DFT results

AuCoZr2 (space group No. 38) by r²SCAN => TN 210 K, mean-field critical temperature 332 K, Weiss temperature 175 K, width of the magnon spectrum 194 meV, spin-wave velocity along the fastest direction 43 km/s
Cu(HSeO3)2·2H2O (space group No. 14) by r²SCAN+U+rVV10 => TN 7.3 K, mean-field critical temperature 16 K, Weiss temperature -16 K, width of the magnon spectrum 8.5 meV, spin-wave velocity along the fastest direction 5.7 km/s, min. magnon speed 0.33 km/s
RuCo2Ta (space group No. 123) by r²SCAN (remark: With all its spins parallel, the crystal lies 63 meV per spin above this order in r2SCAN, which is far less than in the model. So its spins don't follow the model, and none of these values can be relied on) => TN 453 K, mean-field critical temperature 657 K, Weiss temperature -673 K, width of the magnon spectrum 321 meV, spin-wave velocity along the fastest direction 74 km/s
InZnY6 (space group No. 139) by r²SCAN => TN 520 K, mean-field critical temperature 677 K, Weiss temperature 222 K, width of the magnon spectrum 532 meV, spin-wave velocity along the fastest direction 67 km/s